Calculated properties

Sc4SbTeS2 (P2/m) by HSE -> unit cell volume (Z = 1) 167.9 Å³
trigonal Tb<sub>4</sub>CdO<sub>4</sub>Cl<sub>6</sub> (P-3m1) by vdW-DF-cx -> unit cell volume 310.2 Å³, number of formula units Z 1
Cd4S3Se (Pmmm) by r2SCAN+D4 -> volume of the unit cell 166.1 Å³, number of formula units Z 1
trigonal Pd<sub>9</sub>In<sub>2</sub>Sn (P-3m1) by GGA-PBEsol -> unit cell volume (12 atoms) 188.0 Å³
trigonal Y<sub>2</sub>Au<sub>6</sub>Zn (P-3m1) by r²SCAN -> cell volume (9 atoms) 179.9 Å³, volume per atom 19.99 Å³
orthorhombic Ti<sub>3</sub>GaO (Cmcm) by r²SCAN -> volume of the conventional unit cell 268.4 Å³, number of atoms in the cell 20
B-V<sub>2</sub>O<sub>5</sub> by WC -> unit-cell volume (Z = 4) 282.9 Å³
orthorhombic Nd<sub>2</sub>Te<sub>3</sub> (Pnma) by revPBE+D3 -> volume of the unit cell (20 atoms) 623.2 Å³
hexagonal Ga<sub>3</sub>Al (P-6m2) by GGA-PBE -> volume of the unit cell 73.41 Å³, number of formula units Z 1
monoclinic Ti<sub>3</sub>TaNi<sub>2</sub>Al<sub>6</sub> (P2/m) by GGA-PBE -> volume of the conventional unit cell (Z = 1) 180.0 Å³
hexagonal Sr<sub>4</sub>Mn<sub>3</sub>O<sub>9</sub> (P-6) by r2SCAN+U -> conventional cell volume (16 atoms) 220.6 Å³
monoclinic KYSiS<sub>4</sub> (P2<sub>1</sub>) by GGA-PBEsol -> unit-cell volume 336.4 Å³, number of formula units Z 2, volume per atom 24.03 Å³
tetragonal Cu<sub>2</sub>GaBSe<sub>4</sub> (I-4) by r²SCAN -> volume of the conventional unit cell (Z = 2) 308.6 Å³, volume per atom 19.29 Å³
triclinic C<sub>6</sub>H<sub>4</sub>ClP<sub>3</sub> (P-1) by rVV10 -> unit cell volume 397.8 Å³, number of formula units Z 2
tetragonal CaPd<sub>2</sub>Si<sub>2</sub> (I4/mmm) by GGA-PBE -> unit cell volume (10 atoms) 178.7 Å³, volume per atom 17.87 Å³
orthorhombic MnCuZnP<sub>2</sub> (Pnma) by r2SCAN+rVV10 -> cell volume 309.4 Å³, number of atoms in the cell 20, volume per atom 15.47 Å³
cubic NbRu<sub>2</sub>Al (Fm-3m) by SevenNet-l3i5 (machine-learned potential) -> unit cell volume 239.2 Å³, number of atoms in the cell 16
orthorhombic Ba<sub>3</sub>ZrTi<sub>2</sub>O<sub>9</sub> (Amm2) by rigid-ion Morse (force field) -> volume of the unit cell (Z = 2) 404.0 Å³
spinel CdIn2O4 (Fd-3m) by r²SCAN -> cell volume V (56 atoms) 778.4 Å³
In2SnGeTe4 (P2/m) by GGA-PBEsol -> conventional cell volume 230.6 Å³, number of formula units Z 1
Cu2CdGeSeS3 (#1) by r²SCAN -> volume of the conventional unit cell (Z = 1) 165.0 Å³, volume per atom 20.63 Å³
orthorhombic In<sub>4</sub>GaSb<sub>3</sub>P<sub>2</sub> (Imm2) by GGA-PBEsol -> cell volume 584.2 Å³, number of formula units Z 2
tetragonal La<sub>4</sub>AgAu (P4/mcc) by r²SCAN -> cell volume V 380.6 Å³, number of atoms in the cell 12, volume per atom 31.72 Å³
monoclinic MnFeO(AsO<sub>4</sub>) (C2/c) by r2SCAN+U -> conventional cell volume 392.6 Å³, number of formula units Z 4, volume per atom 12.27 Å³